Within r2SCAN, rhombohedral Ag$_9$Ta$_8$O$_{24}$ (R$\bar{3}$, No. 148) is found to have a unit cell volume (hexagonal axes) of 1683 Å³, a number of atoms in the cell of 123 and a volume per atom of 13.68 Å³.

orthorhombic Rb$_2$PbBrI$_3$ (Immm, No. 71) was studied in r²SCAN+SOC, where its unit cell volume (14 atoms) equals 688.4 Å³.

Within PET-MAD-S 1.6 (machine-learned potential), tetragonal Ag$_4$TiS$_4$ (I$\bar{4}$2m, No. 121) is found to have a unit cell volume of 397.3 Å³ and a number of formula units Z of 2.

Within PBE, orthorhombic IrPtSi$_2$ (Pmc2$_1$, No. 26) is found to have a unit cell volume of 119.3 Å³ and a number of atoms in the cell of 8.